orthorhombic CaTiN2 (space group Pmmn), ISPIN = 1 by r2SCAN -> density 3.60 g/cc, cohesive energy (E_coh) 5.73 eV per atom
triclinic FeRe2O8 (iron(II) perrhenate) (space group P-1) by r²SCAN+U -> density 2.74 g/cc, decomposition energy ΔEd (compound minus competing phases) 31 meV per atom
monoclinic NpIr2Ge2 (space group P21/m) by r2SCAN -> density 14.09 g/cc, decomposition energy ΔEd (compound minus competing phases) -54 meV per atom, cohesive energy (E_coh) 6.01 eV per atom, density of states at the Fermi energy 0.52 per eV per atom
Tl2Hg6Te7 (space group P42nm) by r2SCAN -> density 7.58 g/cc, decomposition energy ΔEd (compound minus competing phases) 34 meV per atom, cohesive energy (E_coh) 1.72 eV per atom
orthorhombic LuPaPt2 (space group Pmmn) by r2SCAN -> density 15.26 g/cc, cohesive energy (E_coh) 6.74 eV per atom, density of states at the Fermi energy 0.976 per eV per atom
AlMoO3 (space group R-3) by r²SCAN+U -> density 5.59 g/cc
orthorhombic Cu4NbS4Cl (space group Ima2) by r²SCAN+rVV10 -> density 4.54 g/cc, decomposition energy ΔEd (compound minus competing phases) 34 meV per atom, cohesive energy (E_coh) 4.35 eV per atom
monoclinic NaVMoO6 (space group Pc) by r2SCAN -> density 4.03 g/cc, cohesive energy (E_coh) 5.41 eV per atom
Ti2B2N (space group P-6m2) by r2SCAN -> density 4.89 g/cc, decomposition energy ΔEd (compound minus competing phases) 66 meV per atom, cohesive energy (E_coh) 6.69 eV per atom, density of states at the Fermi energy 0.23 per eV per atom
cubic HfH3 (hafnium trihydride) (space group Pm-3n) by r2SCAN -> density 11.01 g/cc, decomposition energy ΔEd (compound minus competing phases) 90 meV per atom, cohesive energy (E_coh) 3.65 eV per atom, density of states at the Fermi energy 0.18 per eV per atom
hexagonal WCrP2 (space group P63/mmc) by r2SCAN -> density 8.59 g/cc, decomposition energy ΔEd (compound minus competing phases) -15 meV per atom, cohesive energy (E_coh) 5.07 eV per atom, density of states at the Fermi energy 0.30 per eV per atom
orthorhombic Ca2OsC (space group Immm) by r²SCAN+rVV10 -> density 4.93 g/cc, cohesive energy (E_coh) 5.13 eV per atom, density of states at the Fermi energy 0.573 per eV per atom
orthorhombic La2SbO2 (space group Cmce) by r2SCAN -> density 6.09 g/cc, decomposition energy ΔEd (compound minus competing phases) -69 meV per atom, cohesive energy (E_coh) 6.19 eV per atom
trigonal Cs3Bi2Cl9 (cesium nonachlorodibismuthate) (space group P-3m1) by r²SCAN+rVV10 -> density 4.08 g/cc, cohesive energy (E_coh) 3.17 eV per atom; vs measured: Cs3Bi2Cl9 (Pnma): density = 3.848 g/cm³ (298 K)
tetragonal BHS (space group I-4) by r2SCAN -> density 2.20 g/cc, cohesive energy (E_coh) 4.13 eV per atom
orthorhombic Dy2CuO4 (space group Cmce) by r2SCAN -> density 8.62 g/cc, decomposition energy ΔEd (compound minus competing phases) 8 meV per atom
orthorhombic K2PdP2 (space group Cmcm) by r²SCAN+rVV10 -> density 3.18 g/cc, decomposition energy ΔEd (compound minus competing phases) -64 meV per atom, cohesive energy (E_coh) 3.30 eV per atom; vs measured: density = 3.142 g/cm³ (K2PdAs2 type, X-ray)
cubic Mg2GeO4 (magnesium orthogermanate) (space group Fd-3m) by r2SCAN -> density 4.39 g/cc, cohesive energy (E_coh) 5.23 eV per atom; vs measured: density = 4.389 g/cm³ (spinel, single crystal, 298 K)
tetragonal Cs2Ca2BrCl5 (space group I4/mmm) by r²SCAN+rVV10 -> density 3.16 g/cc, decomposition energy ΔEd (compound minus competing phases) 3 meV per atom, cohesive energy (E_coh) 4.00 eV per atom
tetragonal Sr2YCu2NbO8 (space group P4/mmm) by r2SCAN -> density 5.83 g/cc, decomposition energy ΔEd (compound minus competing phases) 41 meV per atom, cohesive energy (E_coh) 5.78 eV per atom
cubic Ba2CaSeO6 (space group Fm-3m) by r2SCAN -> density 5.89 g/cc, decomposition energy ΔEd (compound minus competing phases) -58 meV per atom, cohesive energy (E_coh) 4.95 eV per atom
monoclinic HgS2O7 (space group P21/c) by r2SCAN -> density 4.44 g/cc, decomposition energy ΔEd (compound minus competing phases) -26 meV per atom, cohesive energy (E_coh) 3.78 eV per atom
tetragonal MgHgSn2S4 (space group I-42m) by r2SCAN -> density 5.67 g/cc, decomposition energy ΔEd (compound minus competing phases) 256 meV per atom, cohesive energy (E_coh) 3.03 eV per atom, density of states at the Fermi energy 0.04 per eV per atom
monoclinic Hg2As3Cl (space group C2/c) by r²SCAN+rVV10 -> density 7.41 g/cc, decomposition energy ΔEd (compound minus competing phases) -26 meV per atom, cohesive energy (E_coh) 2.28 eV per atom